First-principles data

formula  space group  system  theory  cell volume per atom [Å3/atom]
CdHgZn₂Te₄  Cm  -  r2SCAN  31.9
In₂PAs  R3m  +1% biaxial strain in the (0001) plane  PET-OMat-S (machine-learned potential)  28.4